{"compound": "Bi1 O4 V1", "space_group": "Cmmm, #65", "method": "DFT (PBEsol)", "volume of the unit cell (12 atoms) [Å³]": 151.9}
{"compound": "Br2 Cs2 K2 O1", "space_group": "I4/mmm, #139", "method": "vdW-DF-C09", "volume of the unit cell (14 atoms) [Å³]": 460.8, "volume per atom [Å³]": 32.91}
{"compound": "Mn1 N1 O2 Sr1", "space_group": "P4/mmm, #123", "method": "DFT (PBE)", "volume of the unit cell [Å³]": 57.53, "number of atoms in the cell": 5}
{"compound": "Ti3Pt", "space_group": "Pm-3n", "method": "PET-OMat-S (machine-learned potential)", "volume of the unit cell [Å³]": 128.1, "number of formula units Z": 2}
{"compound": "Ag2 S1 Se3 Y2", "space_group": "Cm, #8", "method": "DFT (r2SCAN)", "volume of the unit cell (16 atoms) [Å³]": 382.4}
{"compound": "La1 P1 Te1 Y1", "space_group": "R3m, #160", "method": "r²SCAN+rVV10", "volume of the unit cell (hexagonal axes) [Å³]": 339.0, "number of atoms in the cell": 12}
{"compound": "Ga3 Ge5 Zn2", "space_group": "P-3m1, #164", "method": "DFT (r2SCAN)", "volume of the unit cell [Å³]": 420.4, "number of formula units Z": 2}
{"compound": "Ca4MgIr3O14", "space_group": "R-3m", "method": "DFT (r2SCAN)", "volume of the unit cell (hexagonal axes, 66 atoms) [Å³]": 806.5, "volume per atom [Å³]": 12.22}
{"compound": "Ag1 Al2 Br1 S3", "space_group": "Cm, #8", "method": "PET-OMAD-S (machine-learned potential)", "volume of the unit cell (Z = 2) [Å³]": 323.2, "volume per atom [Å³]": 23.08}
{"compound": "Bi2 Pt1", "space_group": "I4/mmm, #139", "method": "r²SCAN+rVV10", "volume of the unit cell [Å³]": 149.1, "number of formula units Z": 2, "volume per atom [Å³]": 24.85}
{"compound": "Se5 Ta1", "space_group": "Cmcm, #63", "method": "HSE06+D3(BJ)", "volume of the unit cell [Å³]": 552.1, "number of formula units Z": 4, "volume per atom [Å³]": 23.01}
{"compound": "Ti3O5(OH)2", "space_group": "C2/m", "method": "DFT (r2SCAN)", "volume of the unit cell [Å³]": 572.6, "number of formula units Z": 4}
{"compound": "B6 Mn2 Ta1", "space_group": "P6/mmm, #191", "method": "MACE-MPA-0 (machine-learned potential)", "volume of the unit cell (Z = 1) [Å³]": 72.51}
{"compound": "Hf4 N1 Zr3", "space_group": "P6_322, #182", "method": "DFT (PBEsol)", "volume of the unit cell (Z = 6) [Å³]": 945.1}
{"compound": "SrBr2·2H2O", "space_group": "C2/m, #12", "method": "r²SCAN+rVV10", "volume of the unit cell (18 atoms) [Å³]": 327.2}
{"compound": "Br1 H1 Hf1 S1", "space_group": "R3m, #160", "method": "r²SCAN+D3(BJ)", "volume of the unit cell (hexagonal axes, Z = 3) [Å³]": 210.4, "volume per atom [Å³]": 17.54}
{"compound": "CdIn4As4S", "space_group": "R3m", "method": "PET-OMAD-S (machine-learned potential)", "volume of the unit cell (hexagonal axes) [Å³]": 829.4, "number of formula units Z": 3, "volume per atom [Å³]": 27.65}
{"compound": "Lu1 Na1 Rh1 Sb1", "space_group": "F-43m, #216", "method": "DFT (PBEsol)", "volume of the unit cell (16 atoms) [Å³]": 297.0}
{"compound": "KNaSr2Cl6", "space_group": "R3", "method": "DFT (r2SCAN)", "volume of the unit cell (hexagonal axes) [Å³]": 931.4, "number of atoms in the cell": 30}
{"compound": "Nb2TiCN2", "space_group": "Pm", "method": "DFT (r2SCAN)", "volume of the unit cell (6 atoms) [Å³]": 68.09}
{"compound": "Al3 In1 Sb4", "space_group": "P-43m, #215", "method": "DFT (LDA)", "volume of the unit cell (8 atoms) [Å³]": 235.6}
{"compound": "YCr2B6", "space_group": "Immm", "method": "DFT (r2SCAN)", "volume of the unit cell (Z = 2) [Å³]": 165.4, "volume per atom [Å³]": 9.190}
{"compound": "Mo1 Nb3 Ti4", "space_group": "P4/mmm, #123", "method": "DFT (PBEsol)", "volume of the unit cell [Å³]": 131.5, "number of formula units Z": 1}
{"compound": "C2 Ni2 Sr1", "space_group": "C2, #5", "method": "DFT (r2SCAN)", "volume of the unit cell [Å³]": 850.8, "number of atoms in the cell": 60}
{"compound": "chalcopyrite MgSnAs2", "method": "DFT (PBEsol)", "volume of the unit cell [Å³]": 441.0, "number of formula units Z": 4}
{"compound": "Fe1 Mn3 V4", "space_group": "Im-3m, #229", "method": "DFT (r2SCAN)", "volume of the unit cell [Å³]": 212.5, "number of atoms in the cell": 16}
{"compound": "Ag1 Sn1 Y1", "space_group": "P6_3mc, #186", "method": "DFT (r2SCAN)", "volume of the unit cell (6 atoms) [Å³]": 142.7}
{"compound": "Cr1 F3", "space_group": "R-3c, #167", "method": "DFT (r2SCAN)", "volume of the unit cell (hexagonal axes) [Å³]": 276.0, "number of formula units Z": 6}
{"compound": "Br4 Cl2 Rb5 Tl1", "space_group": "Cm, #8", "method": "DFT (PBEsol)", "volume of the unit cell (Z = 2) [Å³]": 900.9}
{"compound": "Al2 Cu1 Ti1", "space_group": "Imm2, #44", "method": "DFT (PBE)", "volume of the unit cell [Å³]": 121.1, "number of atoms in the cell": 8}
{"compound": "Ge1 Ir1 Ni1 Si1", "space_group": "Pm, #6", "method": "rev-vdW-DF2", "volume of the unit cell [Å³]": 112.6, "number of formula units Z": 2}
{"compound": "As1 Cl5 Rb2", "space_group": "I4mm, #107", "method": "vdW-DF-cx", "volume of the unit cell [Å³]": 487.6, "number of atoms in the cell": 16, "volume per atom [Å³]": 30.47}